Computed values

Hf2TiSb [P4/mmm] was studied in rVV10, where its net magnetic moment per formula unit equals 0.00 μB.
Cs2PbO2 [P-1] was studied in HSE06, where its total magnetic moment per formula unit equals 0.00 μB.
Within r2SCAN, Nd3HgHf3SbO14 [P3121] (remark: 4f moments left out) is found to have a magnetic moment of 0.00 μB per formula unit.
Within r2SCAN+rVV10, Na2CdUTe4 [P2/m] is found to have a net magnetic moment of 0.00 μB/formula unit.
Within MS-PBEl, LuScTi4Co6 [I4/mmm] (remark: another spin order may be lower) is found to have a magnetic moment of 4.38 μB per formula unit.
Within r2SCAN, Fe3CdAlB3 [Cmcm] (remark: the magnetic order is undecided) is found to have a magnetic moment of 0.00 μB/formula unit.
Within OFR2, MnCoRhSn [Pmmm] (remark: another spin order may be lower) is found to have a net moment per formula unit of 4.95 μB.
Within r2SCAN, CsCaHfF7 [Imma] is found to have a magnetic moment per formula unit of 0.00 μB.
Within PBEsol, Hf6MnAsP [P-6] (remark: another spin order may be lower) is found to have a magnetic moment of 1.17 μB/formula unit.
Within r2SCAN, Fe5Ga10Ge [P2/m] is found to have a magnetic moment per formula unit of 0.00 μB.
Within optPBE-vdW, Cu2MnGeS4 [Fmm2] (remark: another spin order may be lower) is found to have a magnetic moment of 4.94 μB per formula unit.
Within MS1, PrMn2Ge2 [I4/mmm] (remark: other calculations of this phase find no net moment) is found to have a total magnetic moment of 6.59 μB/formula unit.
Ni4AlCrTi9O25 [P21] was studied in r2SCAN+U (remark: the magnetic order is undecided), where its magnetic moment equals 0.00 μB/formula unit.
Within r2SCAN+rVV10, LaFe2Si [C2/m] (remark: another spin order may be lower) is found to have a total spin moment per formula unit of 3.45 μB.
Within r2SCAN, GdHf7O15F [P1] (remark: the magnetic order is undecided) is found to have a magnetic moment per formula unit of 7.00 μB.
Within PBEsol, I2O5 [C2] is found to have a net magnetic moment per formula unit of 0.00 μB.
FePb2TaO6 [Pmna] was studied in rSCAN (remark: not the ground state), where its net moment equals 4.76 μB per formula unit.
Within r2SCAN, Fe2Co [P-3m1] is found to have a net magnetic moment per formula unit of 7.3 μB.
Within r2SCAN, VFe14Ir [Cmmm] is found to have a total magnetic moment per formula unit of 35.11 μB.
Hf2BTe2 [R-3m] was studied in r2SCAN+rVV10, where its total magnetic moment equals 0.00 μB/formula unit.
AgPt4Te4 [P-3m1] was studied in r2SCAN+D4, where its magnetic moment equals 0.00 μB/formula unit.
MoSb2O6 [P-1] was studied in r2SCAN+rVV10, where its net moment equals 0.00 μB/formula unit.
Within r2SCAN, RhNi4 [I4/mmm] is found to have a magnetic moment of 3.94 μB per formula unit.
Li3Co2GaO6 [P-3m1] was studied in r2SCAN+U, where its total spin moment per formula unit equals 0.00 μB.
Within r2SCAN, LuZnAl [P-6m2] is found to have a net magnetic moment of 0.00 μB per formula unit.
Within r2SCAN, BaAs3 [C2/m] is found to have a magnetic moment of 0.00 μB per formula unit.
Within r2SCAN+rVV10, BaGa2Te4 [I422] is found to have a net magnetic moment of 0.00 μB/formula unit.
YCH [C2/m] was studied in r2SCAN, where its total magnetic moment equals 0.00 μB per formula unit.
Within r2SCAN+D4, ScOBr [P213] is found to have a magnetic moment per formula unit of 0.00 μB.
Sr2Pd5Pt2CuSi8 [C2] was studied in r2SCAN, where its magnetic moment equals 0.00 μB per formula unit.
Within r2SCAN, Co4InGaO7 [P63/mmc] is found to have a net magnetic moment of 0.00 μB/formula unit.
Within PBE, Mg3Mn20B6 [Fm-3m] (remark: another spin order may be lower) is found to have a net magnetic moment of 21.61 μB per formula unit.